Calculated properties

Calculations on AlZn2Rh4Hf in P4/mmm with r2SCAN yield a resistivity temperature coefficient α at 300 K of 0.37 % per K, a volume resistivity at 77 K of 1.1 uOhm cm, a 8 nm wire resistivity at 300 K along the best of three axes of 18 uOhm cm, a current-weighted MFP at 300 K of 31 nm, a Drude scattering time τ at 300 K of 39 fs and an electronic heat conductivity λ_e at 300 K by the Wiedemann–Franz–Lorenz law of 95 W/m·K.
With PBEsol + SOC, we obtain for In7Pt3 in Im-3m a resistivity temperature coefficient α at 300 K of 0.34 % per K, a volume resistivity at 77 K of 3.3 uOhm cm, a 8 nm wire resistivity at 300 K along the best of three axes of 47 uOhm cm, a current-weighted MFP at 300 K of 14 nm, a Drude scattering time τ at 300 K of 16 fs and an electronic heat conductivity λ_e at 300 K by the Wiedemann–Franz–Lorenz law of 46 W/m·K.